At the r²SCAN level, LuOsPd [#2] shows a M_tot per f.u. of 0.00 μ_B.
At the r²SCAN level, Ti3Nb2Mn6Zn [#2] shows a M_tot per f.u. of 0.00 μ_B.
According to HSE, MgGa2SnN4 [#31] has a M_tot per f.u. of 0.00 μ_B.
According to r²SCAN, Sr2ScF7 [P21/c] has a M_tot per f.u. of 0.00 μ_B.
According to r²SCAN, MnFeCoNi9 [Amm2] (remark: another spin order may be lower) has a M_tot per f.u. of 14.93 μ_B.
At the r²SCAN level, Na2MoSe4 [#121] shows a M_tot per f.u. of 0.00 μ_B.
According to vdW-DF3-opt2, BaPbI [R-3m] has a M_tot per f.u. of 0.00 μ_B.
At the r²SCAN+rVV10 level, RbNi2P2 [#63] shows a M_tot per f.u. of 0.00 μ_B.
At the SCAN level, orthorhombic heptachromium tricarbide (remark: in its own antiferromagnetic order) shows a M_tot per f.u. of 0.00 μ_B.
At the HSE level, RaB2O3F2 [#157] shows a M_tot per f.u. of 0.00 μ_B.
According to GGA-PBE, gamma-MnO(OH) [P21/c] has a M_tot per f.u. of 0.00 μ_B.
At the r²SCAN level, NbFeNiAl [#216] shows a M_tot per f.u. of 2.0 μ_B.